Compound; Symmetry; Case; Theory; Remark; no-phonon line energy for electron trapping by the defect in charge state -2 [eV]; dFC (electron capture, initial charge state -2) [eV]; ⟨ħω⟩ (e⁻ capture, initial q = -2) [meV]; Lower bound on the HR factor for electron capture at charge -2; Classical barrier for electron capture by multiphonon emission at a center of charge -2 [eV]; Vertical emission energy for radiative electron capture by the -2 state [eV]
ordered Ga0.25Al1.75O3; R-3; point defect V_Ga; DFT-HSE06; further charges may be stable; 5.05; 1.51; 80; 18.8; 2.07; 3.54